Calculated properties

Compound  Space group  Method  Remark  Result
C22H24O4  P-1, No. 2  SevenNet-l3i5+D3(BJ) (machine-learned potential)  without LO-TO splitting  top zone-centre optical mode 3205 cm^-1
P6/mmm VB2(10-11) on Pmc21 AlInN2(010) [wurtzite (10-10)]  -  r²SCAN+rVV10 with HSE06 band edges  this method failed a lab check: a barrier's change between two metals on one substrate  n-type Schottky barrier height 0.42 eV; p-type Schottky barrier height 2.10 eV